DFT results

formula	space group	method	lowest optical-branch frequency at the BZ center (negative for an imaginary mode) [1/cm]	directionally averaged linear coefficient of thermal expansion (CTE) at 300 K [ppm/K]	mode-averaged Grüneisen parameter at T = 300 K	Cp (300 K) [J/(mol K)]	entropy at 298.15 K [J/(mol K)]
Si<sub>2</sub>P<sub>2</sub>O	Cmc2<sub>1</sub>, orthorhombic	PET-OMAD-S (machine-learned potential)	102.8	-1.874	-0.074	94.90	96.15